Computed values

## NeP2 (space group P63/mmc)
r2SCAN+D4 results
unit cell volume (6 atoms): 136.3 Å³
volume per atom: 22.71 Å³

## Zr4CN2 (space group I-4m2)
HSEsol results
unit cell volume (Z = 2): 192.9 Å³

## germanium ditelluride (GeTe2) (space group I-42d)
DFT-PBEsol results
unit cell volume (12 atoms): 377.0 Å³

## AgCl (space group R3m)
DFT (r2SCAN) results
unit cell volume (hexagonal axes, 60 atoms): 1394 Å³

## NiPtO4 (space group P2/m)
rev-vdW-DF2 results
unit cell volume (6 atoms): 65.25 Å³

## Ti8Pt8Si7As (space group F-43m)
DFT-PBEsol results
unit cell volume (Z = 4): 1604 Å³
volume per atom: 16.71 Å³

## FeYAsS (space group P4/nmm)
SevenNet-l3i5 (machine-learned potential) results
remark: doubtful: it relaxed to a cell whose proportions differ from the given one's by over 8%
unit cell volume (8 atoms): 146.5 Å³
volume per atom: 18.31 Å³

## rock-salt mercuric selenide
DFT (r2SCAN) results
unit cell volume: 189.0 Å³
number of formula units Z: 4

## TiNbZn (space group Imm2)
DFT-PBEsol results
unit cell volume: 95.75 Å³
number of formula units Z: 2

## NbVPt4 (space group Pmmm)
DFT (r2SCAN) results
unit cell volume: 91.38 Å³
number of atoms in the cell: 6
volume per atom: 15.23 Å³

## Zr3NiO (space group Cmcm)
MACE-MPA-0 (machine-learned potential) results
unit cell volume: 330.6 Å³
number of formula units Z: 4
volume per atom: 16.53 Å³

## brownmillerite Sr2In2O5 (space group Ima2)
DFT (r2SCAN) results
unit cell volume (Z = 4): 561.6 Å³
volume per atom: 15.60 Å³

## ScAlN2 (space group P3m1)
DFT (r2SCAN) results
unit cell volume: 49.58 Å³
number of formula units Z: 1

## KAg3ZrSe2S2 (space group Cmm2)
MACE-MPA-0+D3(BJ) (machine-learned potential) results
unit cell volume (18 atoms): 479.3 Å³

## Fe3Pd (space group Cmmm)
PET-OMat-S (machine-learned potential) results
unit cell volume: 102.8 Å³
number of atoms in the cell: 8
volume per atom: 12.84 Å³

## Mg3Zr4 (space group I4/mmm)
DFT-PBEsol results
unit cell volume: 311.6 Å³
number of formula units Z: 2

## Rb4Pd (space group P-3m1)
r2SCAN+rVV10 results
unit cell volume (10 atoms): 653.1 Å³

## CuMoSe4 (space group P-1)
DFT-PBEsol results
unit cell volume (Z = 2): 238.5 Å³
volume per atom: 19.88 Å³

## Mg2AgAl (space group Cmcm)
DFT (r2SCAN) results
unit cell volume: 302.4 Å³
number of formula units Z: 4

## Ba4Al6O12Te (space group I-43m)
DFT (r2SCAN) results
unit cell volume (Z = 2): 885.8 Å³
volume per atom: 19.26 Å³

## Ag3VO4 (space group R-3)
DFT (r2SCAN) results
unit cell volume (hexagonal axes): 669.1 Å³
number of formula units Z: 6

## BaCaZr2O6 (space group P4/mmm)
DFT (r2SCAN) results
unit cell volume: 143.9 Å³
number of formula units Z: 1

## KAlNCl (space group R3m)
PBE+D3(BJ) results
unit cell volume (hexagonal axes): 307.5 Å³
number of atoms in the cell: 12

## L12 scandium trialuminide
SevenNet-l3i5 (machine-learned potential) results
unit cell volume (Z = 1): 69.77 Å³

## CdSiP2 (space group I-42d)
PET-OMat-S (machine-learned potential) results
unit cell volume: 346.8 Å³
number of atoms in the cell: 16

## In4Al4NAs7 (space group R3m)
N12 results
unit cell volume (hexagonal axes, 48 atoms): 1120 Å³
volume per atom: 23.34 Å³

## In6BAs7 (space group R3m)
GFN1-xTB (tight binding) results
unit cell volume (hexagonal axes): 1087 Å³
number of atoms in the cell: 42

## Co3Ag (space group Pmmm)
DFT-PBEsol results
unit cell volume: 48.26 Å³
number of atoms in the cell: 4

## TaNb2Se6 (space group C2/m)
PBE+D3(BJ) results
unit cell volume: 373.7 Å³
number of formula units Z: 2

## Rb4Au2O (space group I4/mmm)
DFT (r2SCAN) results
unit cell volume: 518.6 Å³
number of atoms in the cell: 14

## Hf3AlN (space group Cmcm)
DFT (r2SCAN) results
unit cell volume (20 atoms): 332.4 Å³

## B4 magnesia
rigid-ion Morse (force field) results
unit cell volume (Z = 2): 48.24 Å³
volume per atom: 12.06 Å³